First-principles data

1. IrSiS (P21, monoclinic): r2SCAN meta-GGA static relative permittivity 19.0
2. Pd2Co (Immm, orthorhombic): r2SCAN meta-GGA shear modulus of elasticity 59.6 GPa, Young's modulus E 160 GPa, Poisson ratio (ν) 0.35, crystallographic density Dx 10.8 g/cm^3, bulk modulus under hydrostatic loading 174 GPa, universal elastic anisotropy (AU) 2.1
3. ScK3Si2O7 (P63/mmc, hexagonal): r2SCAN meta-GGA mean vibrational wavenumber of the K sublattice 146 cm^-1, mean vibrational wavenumber of the Sc sublattice 284 cm^-1, mean vibrational wavenumber of the Si sublattice 596 cm^-1, mean vibrational wavenumber of the O sublattice 456 cm^-1
4. gold dioxide (AuO2) (P42/mnm, tetragonal): r2SCAN meta-GGA crystallographic density Dx 10.73 g/cm^3, crystal binding energy relative to isolated atoms 2.93 eV per atom, D(EF) 0.276 per eV per atom
5. V2NaRb3Cl9 (C2/m, monoclinic): r²SCAN+U+rVV10 separation of the two highest valence bands in the VBM spin channel 0.41 eV
6. UPb2Rb3S6 (C2/m, monoclinic): r²SCAN+rVV10 magnitude of ms(U) with SOC 1.10 μB, total ms (with SOC) 0.93 μB per formula unit
7. HfTiSi (P4/nmm), +2.4% uniaxial strain along [110]: TM N(E) within ~0.2 eV of EF 0.805 states/eV per atom, E_strain 6.656 meV per atom, axial stress under uniaxial loading (tensile positive) 5.644 GPa
8. Ca2PdCl8 (C2/m): r²SCAN+rVV10 me* along b 0.84 m0, electron m* (∥ c) 0.90 m0